Computed values

r2SCAN gives ThCoSi in P6<sub>3</sub>/mmc, No. 194 a unit-cell volume (Z = 2) of 115.6 Å³.
MEAM (force field) predicts that aluminum (Al) in C2/m, No. 12 has a unit-cell volume of 33.08 Å³ and a number of atoms in the cell of 2.
PBEsol+D3 gives alpha-cesium lead iodide in Pm-3m, No. 221 a unit-cell volume of 238.1 Å³, a number of formula units Z of 1 and a volume per atom of 47.62 Å³.
SCAN predicts that lithium disulfide (LiS) in P-62m, No. 189 has a unit-cell volume of 203.4 Å³, a number of atoms in the cell of 12 and a volume per atom of 16.95 Å³.
MACE-MPA-0 (machine-learned potential) predicts that the barium strontium hafnium oxide BaSrHf2O6 in Amm2, orthorhombic has a unit-cell volume of 290.5 Å³ and a number of formula units Z of 2.
PBE predicts that InAlPSb in Pmm2 has a unit-cell volume of 112.5 Å³ and a number of formula units Z of 1.
r2SCAN gives fluorite-type SrCl2 in Fm-3m a unit-cell volume of 342.7 Å³ and a number of atoms in the cell of 12.
r2SCAN gives Ti<sub>5</sub>Mg<sub>2</sub> in C2/m, No. 12 a unit-cell volume (14 atoms) of 253.8 Å³.
PBEsol gives WPd<sub>3</sub>Cu<sub>2</sub> in P4/mmm, No. 123 a unit-cell volume (6 atoms) of 81.71 Å³.
r2SCAN predicts that CuAlSeS in P-4, No. 81 has a unit-cell volume of 318.4 Å³ and a number of atoms in the cell of 16.
r2SCAN predicts that Yb<sub>2</sub>PtGe<sub>6</sub> in Amm2, No. 38 has a unit-cell volume of 362.9 Å³, a number of formula units Z of 2 and a volume per atom of 20.16 Å³.
r2SCAN predicts that Ba5PdAg2 in C2/c has a unit-cell volume of 1366 Å³ and a number of atoms in the cell of 32.